rhombohedral vanadium chloride (VCl3) [R-3, #148] by DFT (LDA) => magnetic moment 2.0 μB/formula unit
hexagonal indium aluminum nitride (InAl2N3) [P61, #169] by DFT-r2SCAN => total spin moment per formula unit 0.00 μB